Computed values

Li2MnSiO4 (Pc) by r²SCAN+U -> second-order elastic constant C11 150 GPa, second-order elastic constant C12 60.6 GPa, second-order elastic constant C13 54.6 GPa, second-order elastic constant C22 158 GPa, second-order elastic constant C23 64.7 GPa, second-order elastic constant C33 132 GPa
Ca2Zr7O16 (P-1) by DFT-r2SCAN -> optical dielectric constant 4.48, lowest zone-centre optical mode frequency -28 cm-1, wavenumber of the highest vibrational mode at the Brillouin zone center with TO–LO splitting 817 cm-1
MgAu3 (Pm-3m) by DFT-r2SCAN -> formation energy from the elements -0.39 eV atom⁻¹
Tl2PbMnCl8 (P2/m) by DFT-HSE06 -> calculated minimum vertical gap between the valence and conduction bands 0.53 eV
CaNi4Sn (F-43m) by DFT-r2SCAN -> incompressibility 132 GPa
KLaSiS4 (P21) by r²SCAN+rVV10 and r²SCAN -> wavenumber of the most intense Raman band 404 cm-1, area percentage of the strongest Raman peak 28, Raman scattering efficiency S of the strongest mode 300 ×10⁻⁹ per cm per sr, sum of the scattering efficiencies of all Raman lines 1100 ×10⁻⁹ per cm per sr, isotropic average of the electronic dielectric tensor 4.39
MgTe (P4_2/mnm) by PET-MAD-S 1.6+D3(BJ) (machine-learned potential) (remark: without LO-TO splitting) -> top zone-centre optical mode 296 cm-1
NaI3O8 (P-4) by DFT-r2SCAN -> one-dimensional r.m.s. amplitude of vibration of sodium atoms at 0 K 0.073 Å, one-dimensional r.m.s. amplitude of vibration of iodine atoms at 0 K 0.038 Å, one-dimensional r.m.s. amplitude of vibration of oxygen atoms at 0 K 0.069 Å